Calculated properties

CoZn<sub>3</sub> (P4<sub>2</sub>/mnm) | SevenNet-l3i5 (machine-learned potential) | unit-cell volume: 248.7 Å³ | number of formula units Z: 4
Ni<sub>2</sub>GaAlS<sub>5</sub> (R3m) | r2SCAN+rVV10 | unit cell volume (hexagonal axes, Z = 3): 487.4 Å³